DFT results

We ran r2SCAN+rVV10 on cesium europium zinc selenide (CsEuZnSe3) (space group Cmcm) and found that its E_hull is 22 meV atom⁻¹, its crystal binding energy relative to isolated atoms is 3.65 eV atom⁻¹, its Fermi-level density of states is 0.43 per eV per atom, its unenhanced Sommerfeld coefficient γ is 6.12 mJ/(mol K²) and its density is 5.28 g/cc.
When Pd2AuTe6 (space group P-31m) is calculated with r2SCAN+rVV10, the E_hull is 6 meV atom⁻¹, the crystal binding energy relative to isolated atoms is 3.33 eV atom⁻¹, the Fermi-level density of states is 0.55 per eV per atom, the unenhanced Sommerfeld coefficient γ is 11.70 mJ/(mol K²), the density is 8.72 g/cc and the SOC-corrected formation energy is -0.246 eV atom⁻¹.
When FeAl4 intermetallic (space group C2/c) is calculated with DFT-r2SCAN, the E_hull is 104 meV atom⁻¹, the crystal binding energy relative to isolated atoms is 3.89 eV atom⁻¹, the Fermi-level density of states is 0.33 per eV per atom, the unenhanced Sommerfeld coefficient γ is 3.85 mJ/(mol K²) and the density is 3.20 g/cc.
When Zr2CAs (space group P63/mmc) is calculated with DFT-r2SCAN, the E_hull is 29 meV atom⁻¹, the crystal binding energy relative to isolated atoms is 6.60 eV atom⁻¹, the Fermi-level density of states is 0.52 per eV per atom, the unenhanced Sommerfeld coefficient γ is 4.88 mJ/(mol K²) and the density is 6.78 g/cc.